## MgPd2ZnAl2 [P-3m1, trigonal]
DFT (r2SCAN) results
free-carrier plasma frequency: 6.78 eV
root-mean-square Fermi velocity: 10.5 ×10⁵ m/s
ρλ: 11.8 ×10⁻¹⁶ Ω m²
ωp,min: 5.68 eV
ωp,max: 7.27 eV
ρλ along the most favorable axis: 10.4 ×10⁻¹⁶ Ω m²

## Zr3NbRu2 [P4/mmm, tetragonal]
DFT (r2SCAN) results
free-carrier plasma frequency: 4.98 eV
root-mean-square Fermi velocity: 5.22 ×10⁵ m/s
ρλ: 10.7 ×10⁻¹⁶ Ω m²
ωp,min: 3.86 eV
ωp,max: 5.46 eV
ρλ along the most favorable axis: 8.74 ×10⁻¹⁶ Ω m²

## Zr2Ni5Ir [Pbam, orthorhombic]
DFT (r2SCAN) results
free-carrier plasma frequency: 3.16 eV
root-mean-square Fermi velocity: 3.04 ×10⁵ m/s
ρλ: 18.5 ×10⁻¹⁶ Ω m²
ωp,min: 2.82 eV
ωp,max: 3.44 eV
ρλ along the most favorable axis: 15.9 ×10⁻¹⁶ Ω m²

## La2Zn5Ge [Cmcm, orthorhombic]
DFT (r2SCAN) results
free-carrier plasma frequency: 2.75 eV
root-mean-square Fermi velocity: 3.43 ×10⁵ m/s
ρλ: 26.5 ×10⁻¹⁶ Ω m²
ωp,min: 2.09 eV
ωp,max: 3.32 eV
ρλ along the most favorable axis: 18.9 ×10⁻¹⁶ Ω m²

## La2RhPdZn [P21/m]
DFT (r2SCAN) results
free-carrier plasma frequency: 2.72 eV
root-mean-square Fermi velocity: 3.24 ×10⁵ m/s
ρλ: 23.6 ×10⁻¹⁶ Ω m²
ωp,min: 2.28 eV
ωp,max: 3.10 eV
ρλ along the most favorable axis: 18.9 ×10⁻¹⁶ Ω m²

## Zr4GaSb [P4/mcc, tetragonal]
DFT (r2SCAN) results
free-carrier plasma frequency: 2.93 eV
root-mean-square Fermi velocity: 3.83 ×10⁵ m/s
ρλ: 24.1 ×10⁻¹⁶ Ω m²
ωp,min: 2.43 eV
ωp,max: 3.73 eV
ρλ along the most favorable axis: 16.6 ×10⁻¹⁶ Ω m²

## ScNi2RhB [P4/mmm, tetragonal]
DFT (r2SCAN) results
free-carrier plasma frequency: 3.64 eV
root-mean-square Fermi velocity: 3.13 ×10⁵ m/s
ρλ: 12.6 ×10⁻¹⁶ Ω m²
ωp,min: 3.57 eV
ωp,max: 3.76 eV
ρλ along the most favorable axis: 12.3 ×10⁻¹⁶ Ω m²

## Nb2AlB6 [P6/mmm, hexagonal]
DFT (r2SCAN) results
free-carrier plasma frequency: 5.83 eV
root-mean-square Fermi velocity: 7.16 ×10⁵ m/s
ρλ: 10.8 ×10⁻¹⁶ Ω m²
ωp,min: 5.35 eV
ωp,max: 6.05 eV
ρλ along the most favorable axis: 10.4 ×10⁻¹⁶ Ω m²

## Y3Au2 [P4/mbm, tetragonal]
DFT (r2SCAN) results
free-carrier plasma frequency: 2.11 eV
root-mean-square Fermi velocity: 1.98 ×10⁵ m/s
ρλ: 24.1 ×10⁻¹⁶ Ω m²
ωp,min: 1.93 eV
ωp,max: 2.42 eV
ρλ along the most favorable axis: 19.9 ×10⁻¹⁶ Ω m²

## Mn2AuN [P21/m]
DFT (r2SCAN) results
free-carrier plasma frequency: 2.48 eV
root-mean-square Fermi velocity: 3.00 ×10⁵ m/s
ρλ: 26.8 ×10⁻¹⁶ Ω m²
ωp,min: 2.20 eV
ωp,max: 2.75 eV
ρλ along the most favorable axis: 22.6 ×10⁻¹⁶ Ω m²

## YNi2RuB [P4/mmm]
DFT (r2SCAN) results
free-carrier plasma frequency: 2.15 eV
root-mean-square Fermi velocity: 3.65 ×10⁵ m/s
ρλ: 47.5 ×10⁻¹⁶ Ω m²
ωp,min: 1.86 eV
ωp,max: 2.63 eV
ρλ along the most favorable axis: 33.7 ×10⁻¹⁶ Ω m²

## Rh2MoO6 [P42/mnm, tetragonal]
DFT (r2SCAN) results
free-carrier plasma frequency: 1.15 eV
root-mean-square Fermi velocity: 1.45 ×10⁵ m/s
ρλ: 62.6 ×10⁻¹⁶ Ω m²
ωp,min: 1.11 eV
ωp,max: 1.24 eV
ρλ along the most favorable axis: 51.4 ×10⁻¹⁶ Ω m²

## Sc3Fe8Al [R3m, rhombohedral]
DFT (r2SCAN) results
free-carrier plasma frequency: 2.13 eV
root-mean-square Fermi velocity: 2.07 ×10⁵ m/s
ρλ: 24.8 ×10⁻¹⁶ Ω m²
ωp,min: 1.41 eV
ωp,max: 2.42 eV
ρλ along the most favorable axis: 20.3 ×10⁻¹⁶ Ω m²

## HoCoGe2 [Cmcm]
DFT (r2SCAN) results
free-carrier plasma frequency: 4.70 eV
root-mean-square Fermi velocity: 6.00 ×10⁵ m/s
ρλ: 13.7 ×10⁻¹⁶ Ω m²
ωp,min: 2.65 eV
ωp,max: 5.83 eV
ρλ along the most favorable axis: 9.22 ×10⁻¹⁶ Ω m²

## V6RhGe [Pm-3, cubic]
DFT (r2SCAN) results
free-carrier plasma frequency: 2.92 eV
root-mean-square Fermi velocity: 1.95 ×10⁵ m/s
ρλ: 12.7 ×10⁻¹⁶ Ω m²

## Au2CuAl [C2/m, monoclinic]
DFT (r2SCAN) results
free-carrier plasma frequency: 7.75 eV
root-mean-square Fermi velocity: 11.6 ×10⁵ m/s
ρλ: 9.87 ×10⁻¹⁶ Ω m²
ωp,min: 7.13 eV
ωp,max: 8.25 eV
ρλ along the most favorable axis: 8.78 ×10⁻¹⁶ Ω m²

## SrPd3Ag2 [P6/mmm, hexagonal]
DFT (r2SCAN) results
free-carrier plasma frequency: 4.24 eV
root-mean-square Fermi velocity: 6.37 ×10⁵ m/s
ρλ: 18.4 ×10⁻¹⁶ Ω m²
ωp,min: 4.02 eV
ωp,max: 4.66 eV
ρλ along the most favorable axis: 17.8 ×10⁻¹⁶ Ω m²

## Ca2Cu2Al [C2/c, monoclinic]
DFT (r2SCAN) results
free-carrier plasma frequency: 3.79 eV
root-mean-square Fermi velocity: 4.17 ×10⁵ m/s
ρλ: 16.1 ×10⁻¹⁶ Ω m²
ωp,min: 3.04 eV
ωp,max: 4.84 eV
ρλ along the most favorable axis: 10.5 ×10⁻¹⁶ Ω m²

## La2Mg [I4/mmm, tetragonal]
DFT (r2SCAN) results
free-carrier plasma frequency: 3.42 eV
root-mean-square Fermi velocity: 4.81 ×10⁵ m/s
ρλ: 21.3 ×10⁻¹⁶ Ω m²
ωp,min: 3.33 eV
ωp,max: 3.58 eV
ρλ along the most favorable axis: 20.2 ×10⁻¹⁶ Ω m²

## KCuCrSe2S [P21/m, monoclinic]
DFT (r2SCAN) results
free-carrier plasma frequency: 1.85 eV
root-mean-square Fermi velocity: 3.27 ×10⁵ m/s
ρλ: 49.0 ×10⁻¹⁶ Ω m²
ωp,min: 0.22 eV
ωp,max: 2.88 eV
ρλ along the most favorable axis: 20.3 ×10⁻¹⁶ Ω m²

## Ca2Pd2Sn3 [C2/m, monoclinic]
DFT (r2SCAN) results
free-carrier plasma frequency: 4.42 eV
root-mean-square Fermi velocity: 6.48 ×10⁵ m/s
ρλ: 17.4 ×10⁻¹⁶ Ω m²
ωp,min: 4.14 eV
ωp,max: 4.89 eV
ρλ along the most favorable axis: 13.9 ×10⁻¹⁶ Ω m²

## ordered NiGa0.5Al1.5 [P-4m2, tetragonal]
DFT (r2SCAN) results
free-carrier plasma frequency: 7.56 eV
root-mean-square Fermi velocity: 8.95 ×10⁵ m/s
ρλ: 7.95 ×10⁻¹⁶ Ω m²
ωp,min: 7.07 eV
ωp,max: 7.79 eV
ρλ along the most favorable axis: 7.43 ×10⁻¹⁶ Ω m²